Formula  Space group  Method  Surface energy of the lowest termination of the easiest face [J/m²]
BaTi6Ta3C6O6  C2/m  r²SCAN  0.76